First-principles data

Formula; Symmetry; Functional; Result
TiNb2C3; P-3m1; r2SCAN+rVV10; "unit cell volume 65.04 Å³; number of atoms in the cell 6; volume per atom 10.84 Å³"
hexagonal La3RuIn; P6_3/mmc; GGA-PBEsol; conventional cell volume (Z = 2) 285.8 Å³
triclinic C8H14Cl4O5Sn2; P-1; r2SCAN+rVV10; cell volume (Z = 2) 817.1 Å³
defect chalcopyrite cadmium gallium sulfide; -; GGA-PBEsol; "cell volume 310.4 Å³; number of formula units Z 2"
orthorhombic InAlPSb; P222_1; GGA-PBEsol; "unit cell volume 215.8 Å³; number of formula units Z 2; volume per atom 26.98 Å³"
ZrTi2CuO; I4/mcm; GGA-PBEsol; "unit cell volume 277.5 Å³; number of formula units Z 4"
orthorhombic Mg3SeTe2; Imm2; DFT-LDA; unit cell volume (12 atoms) 366.0 Å³
orthorhombic InTiZnGa; Pmmm; r²SCAN; unit-cell volume (Z = 1) 66.87 Å³
monoclinic YSbO4; P2/c; PW91; "volume of the unit cell 156.0 Å³; number of formula units Z 2; volume per atom 13.00 Å³"
Au3Zn2Al; Cmmm; HSE; cell volume (Z = 2) 191.5 Å³
tetragonal AuCu2; I4/mmm; MACE-MPA-0 (machine-learned potential); "volume of the unit cell (Z = 2) 84.83 Å³; volume per atom 14.14 Å³"
orthorhombic Mg3IrO5; Pmn2_1; r²SCAN; unit cell volume (Z = 8) 707.8 Å³